{"compound": "Ti₂Pd₃Zn", "space_group": "#99", "method": "r2SCAN meta-GGA", "volume [Å^3/atom]": 15.1}
{"compound": "Mg2ZnCrN4", "space_group": "I-42m", "method": "r2SCAN meta-GGA", "volume [Å^3/atom]": 11.7}
{"compound": "HgSiTe₂", "space_group": "#140", "method": "r2SCAN+rVV10", "volume [Å^3/atom]": 31.4}
{"compound": "PdNi₂InSb", "space_group": "#156", "system": "7.5 GPa", "method": "mBEEF", "volume [Å^3/atom]": 15.3}
{"compound": "Ag₃AuHg₂O₈", "space_group": "#2", "method": "DFT (PBEsol)", "volume [Å^3/atom]": 12.8}
{"compound": "WMoAl₂", "space_group": "#6", "method": "DFT (PBEsol)", "volume [Å^3/atom]": 15.0}
{"compound": "SnBi", "space_group": "#160", "method": "HSE06 hybrid DFT", "volume [Å^3/atom]": 37.7}
{"compound": "NbMo₃", "space_group": "#71", "system": "8 GPa", "method": "DFT (PBEsol)", "volume [Å^3/atom]": 15.3}